Compound  Space group  Theory  Result
Be$_{2}$Hg$_{8}$Se$_{6}$TeS$_{3}$  C2  PET-OMAD-S (machine-learned potential)  unit cell volume 1022 Å³; number of atoms in the cell 40
Tm$_{3}$Pd$_{2}$In$_{3}$  P$\bar{6}$2m  r2SCAN  unit cell volume (Z = 1) 178.7 Å³
KNiFe(PO$_{4}$)$_{2}$  P2$_{1}$/c  r2SCAN+U  unit cell volume (52 atoms) 662.0 Å³
WC-type NbN  -  PET-OMAD-S (machine-learned potential)  unit cell volume 21.33 Å³; number of formula units Z 1